DFT results

compound & space group & case & functional & result \\
\hline
intermetallic PtSn2 & Pnnm, #58 & recoil-free γ-ray resonance absorption by tin-119 & r²SCAN & isomer shift against CaSnO3 or SnO2 (Sn) 2.19 mm/s; quadrupole splitting (Sn) 1.14 mm/s; field gradient Vzz (Sn) -13.7 ×10²¹ V/m²; field gradient's asymmetry (Sn) 0.12 \\
nickel oxide (Ni15O16) & R-3m, #166 & - & r2SCAN+U & energy above hull 89 meV/atom; density 6.40 g/cm³ \\